Calculated properties

Mn2Co3In (P-3m1); r2SCAN (remark: another spin order may be lower); total spin moment per formula unit: 9.10 μB
AlCo2Si (Fm-3m); r2SCAN; total spin moment per formula unit: 1.23 μB
Si2Se3S (Cm); r2SCAN+rVV10; total spin moment per formula unit: 0.00 μB
Ti2Co3Ag2 (R3m); r2SCAN (remark: another spin order may be lower); total spin moment per formula unit: 4.97 μB
Cr2W3MoNb2N4 (I4mm); r2SCAN (remark: another spin order may be lower); total spin moment per formula unit: 3.86 μB
Ti(SeO3)2 (P21); PBEsol; total spin moment per formula unit: 0.00 μB
MgSnN2 (Pmc21); HSE06; total spin moment per formula unit: 0.00 μB
CsCl-type MnPd; WC (remark: other calculations of this phase find no net moment); total spin moment per formula unit: 4.42 μB
Pd2SrH3 (I4/mmm); r2SCAN; total spin moment per formula unit: 0.00 μB
NiCoB (P4/mbm); r2SCAN; total spin moment per formula unit: 0.00 μB
SnAu3KSi2Te6 (P312); r2SCAN+rVV10; total spin moment per formula unit: 0.00 μB
Sn2In5CdO12 (R3); r2SCAN; total spin moment per formula unit: 0.00 μB